{"compound": "VTa2NbN4", "space_group": "P3m1", "method": "PBE", "unit cell volume [Å³]": 100.4, "number of formula units Z": 1}
{"compound": "rhombohedral WTa₃O₆", "space_group": "R3, rhombohedral", "method": "PBEsol", "unit-cell volume (hexagonal axes) [Å³]": 334.7, "number of atoms in the cell": 30}
{"compound": "tetragonal ZnAgPt₂", "space_group": "P4/mmm, tetragonal", "method": "r²SCAN", "unit cell volume [Å³]": 60.64, "number of atoms in the cell": 4}
{"compound": "rhombohedral Sc₂AsTe", "space_group": "R3̄m, rhombohedral", "method": "r²SCAN", "volume of the conventional unit cell (hexagonal axes, Z = 3) [Å³]": 275.2, "volume per atom [Å³]": 22.93}
{"compound": "orthorhombic SnAg₂BaS₄", "space_group": "I222, orthorhombic", "method": "r2SCAN+rVV10", "cell volume V (Z = 2) [Å³]": 395.5}
{"compound": "tetragonal Ag₄Pt₅", "space_group": "I4/m, tetragonal", "method": "r²SCAN", "cell volume V [Å³]": 290.1, "number of formula units Z": 2}
{"compound": "tetragonal Cd₃MgS₄", "space_group": "I4̄2m, tetragonal", "method": "r²SCAN", "cell volume V [Å³]": 394.6, "number of atoms in the cell": 16}
{"compound": "cubic CdS", "space_group": "F4̄3m, cubic", "method": "r²SCAN", "unit cell volume [Å³]": 204.0, "number of atoms in the cell": 8}